BEEF-vdW gives BaRh₂GeP (space group I4mm) a volume of the unit cell (Z = 2) of 212.9 Å³.
SevenNet-l3i5 (machine-learned potential) predicts that Al₂SbAs (space group P4̄m2) has a volume of the unit cell of 108.9 Å³ and a number of formula units Z of 1.
DFT (r2SCAN) gives Rb₃CuSiTe₄ (space group P2₁2₁2₁) a volume of the unit cell of 1319 Å³, a number of atoms in the cell of 36 and a volume per atom of 36.64 Å³.
DFT (LDA) predicts that Na₂BaSrSb₂ (space group P4̄m2) has a volume of the unit cell of 219.3 Å³ and a number of formula units Z of 1.
MACE-MPA-0 (machine-learned potential) gives Nb₂O₅ (niobium pentoxide) (space group Pbam) a volume of the unit cell of 248.1 Å³ and a number of atoms in the cell of 14.
r²SCAN+rVV10 gives Y₄BiP₂ (space group Cmcm) a volume of the unit cell (28 atoms) of 733.9 Å³ and a volume per atom of 26.21 Å³.
DFT (r2SCAN) gives Nb4AgAu3In4 (space group Imm2) a volume of the unit cell (24 atoms) of 450.7 Å³ and a volume per atom of 18.78 Å³.
DFT (PBEsol) gives TiNb₃Co₈ (space group P4̄m2) a volume of the unit cell (12 atoms) of 144.6 Å³.
DFT (r2SCAN) gives Ge₇S₂Se₂Te₃ (space group C2/m) a volume of the unit cell of 665.5 Å³ and a number of atoms in the cell of 28.
DFT (PBEsol) gives Mn3In (space group P-6m2) (remark: doubtful) a volume of the unit cell of 55.67 Å³ and a number of formula units Z of 1.
r²SCAN+rVV10 predicts that HfTa₄WGa₄ (space group P4/m) has a volume of the unit cell (10 atoms) of 163.8 Å³ and a volume per atom of 16.38 Å³.
DFT (r2SCAN) gives CaFeCoC₂ (space group I4̄m2) a volume of the unit cell (10 atoms) of 115.0 Å³ and a volume per atom of 11.50 Å³.
r²SCAN+rVV10 gives Ba2MgHg3Bi4 (space group P-4m2) a volume of the unit cell of 321.3 Å³ and a number of formula units Z of 1.
PET-MAD-S 1.6 (machine-learned potential) gives wurtzite magnesium oxide (space group P6₃mc) a volume of the unit cell (Z = 2) of 47.17 Å³.
DFT (r2SCAN) gives Ag5Au3CuSn2 (space group Cm) a volume of the unit cell of 414.6 Å³, a number of formula units Z of 2 and a volume per atom of 18.84 Å³.
MS-PBEl gives NiSi₂ (nickel disilicide) (space group Pnnm) a volume of the unit cell (6 atoms) of 80.13 Å³ and a volume per atom of 13.36 Å³.
SevenNet-0 (machine-learned potential) gives MnFePtPd (space group Pmmm) a volume of the unit cell of 55.15 Å³, a number of atoms in the cell of 4 and a volume per atom of 13.79 Å³.
DFT (PBEsol) gives SnGe₃S₄ (space group Cm) a volume of the unit cell (16 atoms) of 324.2 Å³ and a volume per atom of 20.26 Å³.
OFR2 gives ScN (scandium nitride) (space group P6̄m2) a volume of the unit cell (Z = 1) of 23.17 Å³.
DFT (r2SCAN) gives Li₂CuAsS₄ (space group I4̄2m) a volume of the unit cell of 306.9 Å³, a number of formula units Z of 2 and a volume per atom of 19.18 Å³.
MACE-MPA-0 (a learned potential that was trained on PBE), at its own relaxed structure and not DFT's gives fluorite-type lanthanum dihydride (space group Fm3̄m) a volume of the unit cell (Z = 4) of 177.2 Å³.
r²SCAN+rVV10 predicts that Sn₃O₂ (space group P2) has a volume of the unit cell of 1713 Å³ and a number of atoms in the cell of 80.
DFT (r2SCAN) gives Hf₄NbMoC₆ (space group C2/m) a volume of the unit cell (24 atoms) of 284.4 Å³.
DFT (r2SCAN) gives Sc₃Zr₂Si₃ (space group P6₃/mcm) a volume of the unit cell (16 atoms) of 314.6 Å³.